Calculated properties

Ca(SCN)2·4H2O [P3221]
functional: r2SCAN+rVV10
isochoric heat capacity (50 K): 63 J/(mol K)
isochoric heat capacity (100 K): 137 J/(mol K)
isochoric heat capacity (200 K): 230 J/(mol K)
isochoric heat capacity (298 K): 281 J/(mol K)
isochoric heat capacity (600 K): 348 J/(mol K)
isochoric heat capacity (1000 K): 388 J/(mol K)